K3Li2RhF9 [P-3m1]
functional: DFT-r2SCAN
electron effective mass m*: 22.00 m0

CrBeSm₃S₇ [P6₃, #173]
functional: DFT-r2SCAN
remark: without LO-TO splitting
highest-frequency Γ mode without LO–TO splitting: 535 cm⁻¹